Calculated properties

compound	space group	case	theory	result
rhombohedral iridium silicide (Ir5Si3)	No. 166	-	r2SCAN	formation energy -0.6 eV atom⁻¹
rhombohedral intermetallic Mn4Co3	No. 148	-	r2SCAN	bulk modulus B 170 GPa
orthorhombic barium samarium cobalt oxide (BaSm2CoO5)	No. 71	-	r²SCAN+U	bulk modulus B 136 GPa
tetragonal intermetallic La4AuZn3	No. 123	-	r2SCAN	ωp 3.84 eV; vF,rms 4.17 ×10⁵ m/s; bulk resistivity × electron mean free path 17.3 ×10⁻¹⁶ Ω m²; minimum plasma frequency 2.82 eV; Drude plasma energy (maximum over directions) 4.26 eV; ρ × λ (best axis) 14.5 ×10⁻¹⁶ Ω m²
hexagonal Mn4CuC2As	No. 187	-	BEEF-vdW	V/N 11 A^3/atom
orthorhombic yttrium palladium telluride (Y4PdTe)	No. 62	-	r2SCAN	principal component of the electric field gradient at the palladium site 8.86 ×10²¹ V/m²; η of the EFG at Pd 0.97; magnitude of the Pd quadrupole coupling constant 141 MHz; highest NQR transition frequency for Pd 37.6 MHz; principal component of the electric field gradient at the tellurium site -9.86 ×10²¹ V/m²; η of the EFG at Te 0.64
orthorhombic rubidium potassium mercury germanide (RbKHgGe)	No. 40	-	r²SCAN+rVV10	crystallographic density Dx 4.82 g/cm³; formation energy with respect to competing phases 25 meV/atom; crystal binding energy relative to isolated atoms 1.87 eV atom⁻¹
monoclinic strontium iridium tantalum oxide (Sr2IrTaO6)	No. 12	electron transport	HSE06 with spin–orbit coupling	Seebeck coefficient (1e+18 cm⁻³ doping, 900 K) -716 μV/K; Seebeck coefficient (1e+19 cm⁻³ doping, 900 K) -518 μV/K; Seebeck coefficient (1e+20 cm⁻³ doping, 900 K) -320 μV/K; Seebeck coefficient (1e+21 cm⁻³ doping, 900 K) -135 μV/K
orthorhombic lithium zinc rhodium fluoride (Li2ZnRhF8)	No. 65	-	r2SCAN	hole eff. mass (a direction) 3.5 mₑ; effective mass of holes in the b direction 7.4 mₑ; mh* (∥ c) 11 mₑ
tetragonal intermetallic TaZrInAl	No. 99	-	LDA	mean density of states in a window of roughly ±0.4 eV centred on EF 0.544 states/eV per atom
vasilite (Pd16S7)	-	-	r2SCAN	phonon energy at which the cumulative resistivity at 77 K reaches 50% of its total 9.5 meV
cubic intermetallic Ru7Cu	No. 225	-	PET-OMat-S (machine-learned potential)	lowest optical phonon frequency at Γ (imaginary shown as negative) 44.96 cm^-1